Computed values

| Crystal | Symmetry | Functional | Result |
|---|---|---|---|
| rubidium thallium copper fluoride (RbTl₂Cu₂F₇) | I4/mmm | DFT-r2SCAN | N(EF) with SOC 0.15 per eV per atom |
| Sr3PdP4 | Immm | DFT-r2SCAN | formation energy per atom -1.1 eV atom⁻¹ |
| Ni-Pt-Bi compound NiPtBi | P3̄m1 | r2SCAN+rVV10 | saturation magnetization 0.072 T; electron spin polarisation at εF -16 % |
| C₈H₂I₃NO₄Pb | P3₁ | r2SCAN+rVV10 | elastic constant C11 60.0 GPa; elastic constant C12 20.7 GPa; elastic constant C13 14.8 GPa; elastic constant C33 26.4 GPa; elastic constant C44 6.9 GPa; elastic constant C14 0.0 GPa |